Computed values

- NiCoGeO4 (Fd-3m), random alloy: r²SCAN+U mean absolute spin magnetic moment within Co atomic spheres 2.61 μ_B, mean absolute spin magnetic moment within Ni atomic spheres 1.70 μ_B, mean absolute spin magnetic moment within O atomic spheres 0.07 μ_B
- CaV0.75Mn0.25O3 (Pnma), random alloy: r²SCAN+U mean absolute spin magnetic moment within Mn atomic spheres 3.01 μ_B, mean absolute spin magnetic moment within V atomic spheres 0.56 μ_B
- SrV0.25Ru0.75O3 (Pm-3m), random alloy: r²SCAN+U mean absolute spin magnetic moment within Ru atomic spheres 1.11 μ_B, mean absolute spin magnetic moment within V atomic spheres 0.75 μ_B, mean absolute spin magnetic moment within O atomic spheres 0.13 μ_B
- Fe0.5Ni0.5Si (P213), random alloy: DFT-r2SCAN mean absolute spin magnetic moment within Fe atomic spheres 0.45 μ_B